Simulation summary

[DFT (PBEsol)] gallium indium arsenide (Ga2In3As5) [R3m]: volume of the conventional unit cell (hexagonal axes) = 779.5 Å³, number of formula units Z = 3
[PET-OMat-S (machine-learned potential)] LaCuGa2Al [I-4m2]: unit-cell volume = 194.2 Å³, number of formula units Z = 2
[DFT (PBEsol)] barium cobalt fluoride (BaCoF6) [R-3m] (remark: doubtful): unit cell volume (hexagonal axes) = 319.8 Å³, number of formula units Z = 3
[r2SCAN+rVV10] potassium arsenide (K5As4) [C2/m]: cell volume (18 atoms) = 565.6 Å³